DFT results

| Formula | Space group | Theory | Bulk modulus B0 [GPa] |
|---|---|---|---|
| ordered Sn₀.₃₇₅Ge₀.₃₇₅Si₀.₂₅ | Pmm2 | PBEsol | 58 |
| C15H12Br2O | Cc | r2SCAN+rVV10 | 11 |
| MgLaYAl | F-43m | HISS | 52 |
| Al3 As1 In1 P3 | Pmm2 | r²SCAN | 81 |
| Li1 Mg1 O2 Rb1 | C2/m | PBEsol | 56 |
| K2SrTa2O7 | I4/mmm | r²SCAN | 111 |
| Ag2 Ba4 Co1 Cu1 N2 | I4/mmm | SevenNet-l3i5 (machine-learned potential) | 40 |
| Ag1 Au1 Hf1 Zr1 | P4mm | r²SCAN | 133 |